DFT results

Formula & Space group & Theory & Result \\
\hline
Sr3Ca2O5 & C2/m & DFT (LDA) & unit cell volume 299.7 Å³; number of atoms in the cell 20 \\
IrCdRbH$_{6}$ & F$\bar{4}$3m & DFT-HSE06 & cell volume 424.2 Å³; number of formula units Z 4 \\
4H-gallium monoselenide & - & HSE06+D3 & unit cell volume 379.0 Å³; number of atoms in the cell 16; volume per atom 23.69 Å³ \\
ordered Ba$_{0.5}$Sr$_{0.5}$RhN & P$\bar{4}$m2, No. 115 & DFT-r2SCAN & cell volume V 116.9 Å³; number of atoms in the cell 6 \\